DFT results

| formula | symmetry | case | theory | remark | result | lab value |
|---|---|---|---|---|---|---|
| Zr2CuZn16 | R3m | - | r2SCAN | - | reflectance trough wavelength 530 nm; reflectance at the dip 51 % | - |
| barium niobium oxide (Ba4Nb2O9) | No. 164 | - | r2SCAN | - | shortest Nb–O distance 1.88 Å; shortest Ba–O distance 2.60 Å | - |
| yttrium silver selenide (YAgSe2) | No. 164 | - | r2SCAN | - | E above hull 25 meV atom⁻¹; E_coh per atom 4.42 eV per atom; theoretical density 6.10 g/cc | YAgSe2 (orthorhombic, AgErSe2 type, P212121): density 5.79 g/cm³ (X-ray density) |
| C9H11N3S2 | P-1 | - | r2SCAN+rVV10 | - | number of 2p electrons per carbon atom in filled states 2.8; normalized first moment of the occupied C 2p projected density of states about the VBM -5.08 eV; number of 1s electrons per hydrogen atom in filled states 0.6; normalized first moment of the occupied H 1s projected density of states about the VBM -5.65 eV; number of 2p electrons per nitrogen atom in filled states 3.4; normalized first moment of the occupied N 2p projected density of states about the VBM -4.66 eV | - |
| Os2O2Br5 | No. 65 | - | r2SCAN+rVV10 | - | net spin moment 0.00 Bohr magnetons per atom | - |
| GaAlBAs3 | P3m1 | - | HSE06 | - | calculated min. direct gap 1.036 eV | - |
| cubic CsCl (110) on cubic Na2Te (110) | - | - | r2SCAN+rVV10 | - | ideal work of separation 0.257 J/m2; smallest cross-interface atomic separation 2.74 Å; interface dipole potential -1.27 eV | - |
| yttrium scandium gold carbide (Y2ScAuC) | No. 123 | - | r2SCAN | metallic, and in good metals electrons carry most of the heat | bulk modulus divided by modulus of rigidity 1.77; longitudinal sound velocity 4.89 km s⁻¹; shear sound velocity 2.77 km s⁻¹; average sound velocity 3.09 km s⁻¹; Debye temperature (ΘD) 333 K; minimum lattice thermal conductivity κ_min 0.76 W/(m K) | - |
| intermetallic Nb10CoIr | No. 12 | - | r2SCAN | - | density of states N(E) averaged over approximately EF ± 0.4 eV 0.866 states/eV per atom; highest Gamma-point phonon wavenumber of the calculated cell 252.4 cm^-1 | - |
| intermetallic ZrTiCo11 | No. 44 | - | r2SCAN | - | worst-axis ρ0λ 19.1 ×10⁻¹⁶ Ω m²; spin polarization of the current 55 % | - |
| calcium iridium silicide (CaIr4Si3) | No. 123 | - | r2SCAN | - | DOS at the Fermi level (SOC included) 0.35 per eV per atom; atomisation energy per atom including spin-orbit effects 6.02 eV per atom | - |
| barium monofluoride | No. 70 | - | r2SCAN | - | mean atoms-in-molecules (AIM) charge on Ba 0.90 e; mean atoms-in-molecules (AIM) charge on F -0.90 e | - |
| C2H4S2 | No. 33 | - | r2SCAN+D4 | - | calculated bandgap 2.22 eV | - |
| intermetallic AuCd3 | No. 185 | - | r2SCAN | - | number of 5d electrons per gold atom in filled states 9.8; Au 5d-band center vs. EF (occupied states) -5.02 eV; number of 4d electrons per cadmium atom in filled states 10; Cd 4d-band center vs. EF (occupied states) -9.41 eV | - |
| strontium zirconium nickel antimonide (Sr2ZrNi3Sb4) | No. 115 | - | PBEsol | - | density of states N(E) averaged over approximately EF ± 0.2 eV 0.481 states/eV per atom; G_VRH 31.86 GPa; VRH Young's modulus 84.77 GPa; elastic stiffness c11 123.3 GPa; elastic stiffness c12 61.35 GPa; elastic stiffness c13 62.34 GPa | - |
| barium zinc fluoride (Ba4Zn3F14) | No. 189 | - | r2SCAN | - | NLO coefficient d_powder 0.18 pm/V; maximum second-order NLO coefficient d for co-polarized fundamental and SH waves 0.26 pm/V; Miller δ 0.064 pm/V | - |
| Y4N2Te3 | No. 12 | - | r2SCAN+rVV10 | - | E above hull 87 meV atom⁻¹; E_coh per atom 5.59 eV per atom; theoretical density 5.44 g/cc; formation enthalpy with spin-orbit coupling -1.752 eV per atom | - |
| intermetallic HoTlIn | No. 65 | neutral Tl monovacancy (V_Tl) | r2SCAN | 4f moments left out | change in net magnetic moment per vacancy 0.00 μB | - |
| potassium manganese arsenide (KMn4As3) | No. 123 | (001) surface plane | r2SCAN | - | surface IP 2.03 eV | - |
| tetragonal silver gallium disulfide | - | at 300 K | r2SCAN | - | κph 1.1 W/(m K); isotopically pure lattice thermal conductivity 1.1 W/(m K); lattice thermal conductivity κL for 100 nm grains 0.81 W/(m K); phonon thermal diffusivity 0.60 mm²/s; constant-volume volumetric heat capacity ρc_v 1.75 MJ/(m³ K); anharmonic phonon linewidth as a percentage of phonon frequency (weighted by heat capacity) 3.5 | thermal conductivity 0.015 W/(cm K) (chalcopyrite) |
| intermetallic Ta2V3Pt | No. 194 | - | r2SCAN | - | worst-axis ρ0λ 17.6 ×10⁻¹⁶ Ω m² | - |
| Y6Pd2Ga | Immm | - | r2SCAN | - | real permittivity ε′ at 633 nm -3.2; imaginary part of the dielectric function at 633 nm 17 | - |
| Hf2GaSb3 | P-4m2 | - | HSE06 | - | HSE06 bulk modulus 103 GPa; G_HSE06 71 GPa; modulus of elasticity (HSE06) 173 GPa | - |
| intermetallic Y2RhGa8 | No. 123 | - | r2SCAN | - | DOS(EF) 0.34 per eV per atom | - |